Simulation summary

| Compound | Symmetry | Functional | Result |
|---|---|---|---|
| Ba2SrWO6 | Fm-3m | PET-OMat-S (machine-learned potential) | volume 17 Å³/atom |
| Y5Pa2O12 | C2/m | DFT (r2SCAN) | site moments (Pa) 0.32 μB |